{"compound": "C14H24N2NiO15P4", "space_group": "C2/c", "method": "r2SCAN+rVV10", "volume of the unit cell (Z = 4) [Å³]": 2199}
{"compound": "tetragonal SrBaNa2As2", "space_group": "No. 115", "method": "PBEsol+D3(BJ)", "unit cell volume [Å³]": 183.5, "number of atoms in the cell": 6, "volume per atom [Å³]": 30.58}
{"compound": "rhombohedral SiSn", "space_group": "No. 160", "method": "GFN1-xTB (tight binding)", "unit-cell volume (hexagonal axes) [Å³]": 819.9, "number of formula units Z": 15}
{"compound": "rhombohedral CdCN2", "space_group": "No. 166", "method": "HSEsol", "unit cell volume (hexagonal axes, 12 atoms) [Å³]": 154.6}
{"compound": "trigonal HoDyGeCl2", "space_group": "No. 156", "method": "r2SCAN+rVV10", "cell volume (5 atoms) [Å³]": 128.8}
{"compound": "cubic Al2Ta3C", "space_group": "No. 213", "method": "r²SCAN", "unit cell volume [Å³]": 351.6, "number of atoms in the cell": 24}
{"compound": "monoclinic Sn5Ge3Te4", "space_group": "No. 8", "method": "r2SCAN+rVV10", "unit cell volume [Å³]": 783.7, "number of atoms in the cell": 24}
{"compound": "cubic Zn2TlCl5", "space_group": "No. 227", "method": "r2SCAN+rVV10", "conventional cell volume (128 atoms) [Å³]": 3491}
{"compound": "fcc Al", "method": "GGA-PBE", "volume of the conventional unit cell (4 atoms) [Å³]": 65.31, "volume per atom [Å³]": 16.33}
{"compound": "tetragonal AlInSb2", "space_group": "No. 115", "method": "PET-MAD-S 1.6+D3(BJ) (machine-learned potential)", "unit cell volume [Å³]": 126.4, "number of formula units Z": 1}
{"compound": "trigonal AgLi5I6", "space_group": "No. 157", "method": "GGA-PBEsol", "cell volume V (12 atoms) [Å³]": 384.5, "volume per atom [Å³]": 32.04}
{"compound": "γ-CuI", "space_group": "F-43m", "method": "r²SCAN", "cell volume (8 atoms) [Å³]": 218.5}